Computed values

wurtzite-derived magnesium germanium nitride was studied in r²SCAN, where its total magnetic moment per formula unit equals 0.00 μB. Sc3MoN4 (P2/c) was studied in r²SCAN, where its total magnetic moment per formula unit equals 0.00 μB. Within PBEsol, Co<sub>3</sub>Cu<sub>3</sub>In<sub>2</sub>Bi<sub>2</sub> (Pmm2, orthorhombic) (remark: another spin order may be lower) is found to have a total magnetic moment per formula unit of 2.49 μB. β-Li3N (P63/mmc) was studied in r²SCAN, where its total magnetic moment per formula unit equals 0.00 μB. Within LDA, FePtNi6 (P4/mmm) is found to have a total magnetic moment per formula unit of 6.64 μB. MnCu<sub>4</sub>S<sub>5</sub> (I-4, tetragonal) was studied in HSE06 (remark: other calculations of this phase find no net moment), where its total magnetic moment per formula unit equals 1.01 μB. Mn2Co4SbAs (P4/mmm) was studied in r²SCAN, where its total magnetic moment per formula unit equals 12.0 μB. Within r2SCAN+U+rVV10, K<sub>2</sub>AgFeCl<sub>6</sub> (P2<sub>1</sub>/c, monoclinic) is found to have a total magnetic moment per formula unit of 0.00 μB.